Calculated properties

DyHg2 in P6/mmm by DFT (r2SCAN) -> total magnetization excluding 4f moments 0.21 μB per formula unit, non-4f contribution to the magnetisation 0.034 T, spin polarization P at E$_F$ (%, excl. 4f moments) 22
ErFe5P3 in Pnma by DFT (r2SCAN) -> total magnetization excluding 4f moments 0.00 μB per formula unit
TmNpO$_4$ in #166 by DFT (r2SCAN) -> total magnetization excluding 4f moments 2 μB per formula unit, non-4f contribution to the magnetisation 0.31 T